compound  symmetry  method  result
tetragonal Au5Ga4  #87  r2SCAN  partial DOS of Au 5d states at EF per eV and Au atom 0.090; partial DOS of Ga 4s states at EF per eV and Ga atom 0.10; partial DOS of Ga 4p states at EF per eV and Ga atom 0.41
orthorhombic Ni5AlB2  #71  r2SCAN  partial DOS of Ni 3d states at EF per eV and Ni atom 0.44; partial DOS of Al 3p states at EF per eV and Al atom 0.36; partial DOS of B 2p states at EF per eV and B atom 0.23
Sc2TaN3  Pnma  r2SCAN  partial DOS of Sc 3d states at EF per eV and Sc atom 0.24; partial DOS of Ta 5d states at EF per eV and Ta atom 0.67; partial DOS of N 2p states at EF per eV and N atom 0.096
monoclinic NbPdSi  #11  r2SCAN  partial DOS of Nb 4d states at EF per eV and Nb atom 0.99; partial DOS of Pd 4d states at EF per eV and Pd atom 0.27; partial DOS of Si 3p states at EF per eV and Si atom 0.14
tetragonal Zr8Mn  #139  r2SCAN  partial DOS of Zr 4d states at EF per eV and Zr atom 1.15; partial DOS of Mn 3d states at EF per eV and Mn atom 0.37
monoclinic V4Mo2In3C3  #15  r2SCAN  partial DOS of V 3d states at EF per eV and V atom 1.20; partial DOS of Mo 4d states at EF per eV and Mo atom 0.90; partial DOS of In 5s states at EF per eV and In atom 0.023; partial DOS of In 5p states at EF per eV and In atom 0.14; partial DOS of C 2p states at EF per eV and C atom 0.070
trigonal BiAlS2  #156  r²SCAN+rVV10  partial DOS of Bi 6s states at EF per eV and Bi atom 0.017; partial DOS of Bi 6p states at EF per eV and Bi atom 0.40; partial DOS of Al 3p states at EF per eV and Al atom 0.006; partial DOS of S 3p states at EF per eV and S atom 0.016
ScHfSnC  P63mc  r2SCAN  partial DOS of Sc 3d states at EF per eV and Sc atom 0.36; partial DOS of Hf 5d states at EF per eV and Hf atom 0.39; partial DOS of Sn 5s states at EF per eV and Sn atom 0.018; partial DOS of Sn 5p states at EF per eV and Sn atom 0.13; partial DOS of C 2p states at EF per eV and C atom 0.037
tetragonal Sc5Ru4Pd  #123  r2SCAN  partial DOS of Sc 3d states at EF per eV and Sc atom 0.41; partial DOS of Ru 4d states at EF per eV and Ru atom 0.40; partial DOS of Pd 4d states at EF per eV and Pd atom 0.090
Na2InNpSe4  P2/m  r²SCAN+rVV10  partial DOS of In 5s states at EF per eV and In atom 0.19; partial DOS of In 5p states at EF per eV and In atom 0.004; partial DOS of Np 6d states at EF per eV and Np atom 0.12; partial DOS of Np 5f states at EF per eV and Np atom 0.41; partial DOS of Se 4p states at EF per eV and Se atom 0.076
triclinic La4Pt9Al24  #2  r2SCAN  partial DOS of La 5d states at EF per eV and La atom 0.40; partial DOS of La 4f states at EF per eV and La atom 0.050; partial DOS of Pt 5d states at EF per eV and Pt atom 0.088; partial DOS of Al 3p states at EF per eV and Al atom 0.15
hexagonal Hf4C2SeS  #187  r2SCAN  partial DOS of Hf 5d states at EF per eV and Hf atom 0.24; partial DOS of C 2p states at EF per eV and C atom 0.026; partial DOS of Se 4p states at EF per eV and Se atom 0.023; partial DOS of S 3p states at EF per eV and S atom 0.020
monoclinic Au2Zn4Ga  #12  r2SCAN  partial DOS of Au 5d states at EF per eV and Au atom 0.056; partial DOS of Zn 3d states at EF per eV and Zn atom 0.006; partial DOS of Ga 4s states at EF per eV and Ga atom 0.081; partial DOS of Ga 4p states at EF per eV and Ga atom 0.42
cubic VMoCr2  #225  r2SCAN  partial DOS of V 3d states at EF per eV and V atom 0.36; partial DOS of Mo 4d states at EF per eV and Mo atom 0.30; partial DOS of Cr 3d states at EF per eV and Cr atom 0.35
hexagonal La2Pd2GeBi  #187  r2SCAN  partial DOS of Bi 6p states at EF per eV and Bi atom 0.40
tetragonal Mg2AgAu9  #123  r2SCAN  partial DOS of Ag 4d states at EF per eV and Ag atom 0.030; partial DOS of Au 5d states at EF per eV and Au atom 0.088
Y3Pt2Sn3  P-62m  r2SCAN  partial DOS of Y 4d states at EF per eV and Y atom 0.44; partial DOS of Pt 5d states at EF per eV and Pt atom 0.14; partial DOS of Sn 5s states at EF per eV and Sn atom 0.053; partial DOS of Sn 5p states at EF per eV and Sn atom 0.34
HgPdRh2O6  Cmmm  r2SCAN  partial DOS of Hg 5d states at EF per eV and Hg atom 0.058; partial DOS of Pd 4d states at EF per eV and Pd atom 0.41; partial DOS of Rh 4d states at EF per eV and Rh atom 1.05; partial DOS of O 2p states at EF per eV and O atom 0.30
Y5Si2As2  Cmce  r2SCAN  partial DOS of Y 4d states at EF per eV and Y atom 1.12; partial DOS of Si 3p states at EF per eV and Si atom 0.11; partial DOS of As 4s states at EF per eV and As atom 0.011; partial DOS of As 4p states at EF per eV and As atom 0.063
Zr12ZnAl3  P4/mmm  r2SCAN  partial DOS of Zr 4d states at EF per eV and Zr atom 0.91; partial DOS of Zn 3d states at EF per eV and Zn atom 0.014; partial DOS of Al 3p states at EF per eV and Al atom 0.19
orthorhombic La6Au5In  #71  r2SCAN  partial DOS of La 5d states at EF per eV and La atom 0.94; partial DOS of La 4f states at EF per eV and La atom 0.12; partial DOS of Au 5d states at EF per eV and Au atom 0.082; partial DOS of In 5s states at EF per eV and In atom 0.048; partial DOS of In 5p states at EF per eV and In atom 0.41
tetragonal LaYPd4Si4  #123  r2SCAN  partial DOS of La 5d states at EF per eV and La atom 0.63; partial DOS of La 4f states at EF per eV and La atom 0.077; partial DOS of Y 4d states at EF per eV and Y atom 0.58; partial DOS of Pd 4d states at EF per eV and Pd atom 0.32; partial DOS of Si 3p states at EF per eV and Si atom 0.35
Sr2Pd3Al4Ge  P-4m2  r2SCAN  partial DOS of Sr 4d states at EF per eV and Sr atom 0.58; partial DOS of Pd 4d states at EF per eV and Pd atom 0.20; partial DOS of Al 3p states at EF per eV and Al atom 0.59; partial DOS of Ge 4s states at EF per eV and Ge atom 0.074; partial DOS of Ge 4p states at EF per eV and Ge atom 0.20
Sr2Ga5Ge  Cmcm  r2SCAN  partial DOS of Sr 4d states at EF per eV and Sr atom 0.28; partial DOS of Ga 4s states at EF per eV and Ga atom 0.047; partial DOS of Ga 4p states at EF per eV and Ga atom 0.21; partial DOS of Ge 4s states at EF per eV and Ge atom 0.043; partial DOS of Ge 4p states at EF per eV and Ge atom 0.26